r2SCAN gives SrNi2RuGa4 (R-3m) a shear elastic modulus of 52.7 GPa, an elastic modulus (E) of 132 GPa, a Poisson's ratio σ of 0.25, a crystal density of 7.13 g/cm³, a bulk modulus B of 85.2 GPa and a universal anisotropy of 0.99.
r2SCAN+rVV10 gives Sr₆CaZr(BO₃)₆ (R3̄) a shear elastic modulus of 43 GPa and an elastic modulus (E) of 110 GPa.